PET-OMAD-S (machine-learned potential) run on MgCd2Se3 (P3m1, trigonal) finished: cell volume V (Z = 2) = 329.8 Å³
GGA-PBEsol run on Cu2PbSiO6 (R3, rhombohedral) finished: cell volume V (hexagonal axes) = 309.7 Å³, number of atoms in the cell = 30